First-principles data

Al3InPAs3 (space group P3m1, #156) by PBEsol (remark: doubtful) => total (electronic + ionic) dielectric constant 12.2
Ga3W2Zr4C3 (space group C2/c, #15) by r2SCAN => minimum tungsten–carbon bond distance d_min 2.10 Å, minimum zirconium–carbon bond distance d_min 2.29 Å, nearest-neighbour Ga–Ga distance 2.67 Å